First-principles data

Within DFT-r2SCAN, Y2Zn5Ga3 (P-4m2, tetragonal) is found to have a unscreened plasma energy of free electrons of 5.22 eV, a least unscreened plasma energy over polarisations of 5.05 eV, a lowest plasmon of 13.65 eV, a plasmonic quality −ε1/ε2 at 633 nm of 0.10, a sunlight absorbed by an opaque piece of 39 % and a daylight through a 10 nm film of 20 %.
AgBiTeSe (P63mc, hexagonal) was studied in r2SCAN+rVV10, where its mean electron effective mass equals 0.16 electron masses.
Ge4SiS6 (Cc) was studied in r2SCAN + spin-orbit coupling, where its undoped conductivity over relaxation time (900 K) equals 0.00020 ×10¹⁸ per Ω m s.
Within r2SCAN+U and HSE06, Na2MnGeO4 (Pc) (remark: signs depend on the cell's orientation) is found to have a piezoelectric strain coefficient (d31) of -0.4 pC/N, a piezoelectric strain coefficient (d32) of 0.2 pC/N, a piezoelectric strain coefficient (d33) of 0.1 pC/N and a piezoelectric strain coefficient (d35) of 8.5 pC/N.
Within DFT-r2SCAN, Sr4Zn3Al (Pmm2, orthorhombic) is found to have a states at the Fermi level per eV per atom of its element (Sr 4d) of 0.85, a states at the Fermi level per eV per atom of its element (Zn 3d) of 0.008 and a states at the Fermi level per eV per atom of its element (Al 3p) of 0.76.
Within DFT-r2SCAN, RbLaW2O8 (C2/m, monoclinic) (remark: without LO-TO splitting) is found to have a highest zone-center phonon frequency of 920 cm⁻¹.
Within r2SCAN+rVV10 with dielectric-dependent hybrid r2SCAN band edges, a tetragonal cadmium germanium arsenide (100)/cubic indium phosphide (100) junction, coincidence cell 2 (remark: not checked against measurements) is found to have a valence offset (film less substrate) of 0.52 eV and a conduction offset (film less substrate) of -0.56 eV.
CoRuS2 (P-4m2, tetragonal) was studied in r2SCAN+rVV10, where its states at the Fermi level equals 0.33 per eV per atom.
Mg3Ga2Al2 (Immm, orthorhombic) was studied in DFT-r2SCAN, where its resistivity times mean free path along worst axis equals 10.4 ×10⁻¹⁶ Ω m².
W2MoN6 (R32, rhombohedral) was studied in DFT-r2SCAN, where its net magnetic moment equals 0.00 μB per atom.
Within DFT-r2SCAN, UPtZn (Pnma, orthorhombic) (remark: the magnetic order is undecided) is found to have a largest atomic moment of 2.25 μB, a magnetisation of 0.00 T, a size of the spin polarisation at Fermi level of 0.00 % and a lead of parallel spins over the best other order of -3 meV per magnetic atom.
TiFeIr4Zn2 (P4/mmm, tetragonal) was studied in DFT-r2SCAN, where its field gradient Vzz (Ti) equals -0.35 ×10²¹ V/m², its field gradient's asymmetry (Ti) equals 0.00, its quadrupole coupling size (Ti) equals 2.07 MHz, its highest NQR line (Ti) equals 0.444 MHz, its field gradient Vzz (Fe) equals 0.38 ×10²¹ V/m² and its field gradient's asymmetry (Fe) equals 0.00.